At the r²SCAN level, davidlloydite (Zn3(AsO4)2·4H2O) (T = 300 K) shows a lattice thermal conductivity of 3.2 W m-1 K-1, a lattice thermal conductivity κ_pure of isotopically pure material of 3.2 W m-1 K-1, a κph with boundary scattering for 100 nm grains of 2.4 W m-1 K-1, a phonon thermal diffusivity Dph of 1.3 mm²/s and a heat capacity at constant volume (Cv) of 2.52 MJ/(m³ K). According to HSE06, magnesium vanadium oxide (Mg2V2O7) (P-1) (+0.5% strain applied along the [010] axis) (remark: doubtful) has a me* of 4.05 m_e. According to r2SCAN+rVV10, lead indium fluoride (PbIn2F4) (I4/mmm) has an E above hull of 60 meV per atom, a cohesive energy per atom of 3.87 eV atom⁻¹, a crystallographic density Dx of 6.61 g cm⁻³ and a formation energy per atom including spin-orbit coupling of -2.103 eV atom⁻¹. At the r²SCAN level, sillimanite (Al2SiO5) shows an ion-clamped dielectric constant of 2.74, an ionic dielectric constant of 4.24, a refractive index n of 1.66, an optical birefringence of 0.018, an electronic zero-frequency reflectivity R(0) of 0.061 and an electronic polarizability αe of 7.28 Å³ per formula unit. Experiment gives Al2SiO5 (Pnma) a refractive index of 1.66 (sillimanite, at 589 nm, average over directions) and a size of the birefringence of 0.021 (sillimanite, single crystal, visible). At the r²SCAN level, Pt impurity at the Ni site of the NiSi(101)/Si(111) heterointerface (at a coverage of 0.97 × 10¹⁴ atoms cm⁻²) (remark: an idealized interface; this method failed its lab check) shows an E(solute at interface) − E(solute in bulk NiSi) of -0.27 eV and a ΔφBn, doped minus clean interface of -0.01 eV. According to r2SCAN+rVV10, Ba4As2BrCl (P2/m) has a V/N of 37.0 Å³ per atom. According to PBEsol, BaCu8As4 (I4/m) has an intrinsic resistivity at 300 K of 34.0 micro-ohm cm. According to r2SCAN+rVV10, barium magnesium zirconium sulfide (Ba2MgZrS5) (Cmc21) has an average on-site harmonic force constant for barium of 82 N/m, an average on-site harmonic force constant for magnesium of 119 N/m, an average on-site harmonic force constant for zirconium of 147 N/m and an average on-site harmonic force constant for sulfur of 103 N/m.